HSE06 gives CsFeSiO4 in Pmc21 a cell volume V (Z = 4) of 488.0 Å³. r²SCAN gives lutetium monotelluride (LuTe) in P63/mmc a unit cell volume (Z = 4) of 219.1 Å³. r²SCAN gives LuRu2Al in Fm-3m a unit cell volume of 250.6 Å³, a number of formula units Z of 4 and a volume per atom of 15.66 Å³. PET-OMat-S (machine-learned potential) gives CrCu2In in Fm-3m a unit cell volume (16 atoms) of 238.3 Å³ and a volume per atom of 14.89 Å³.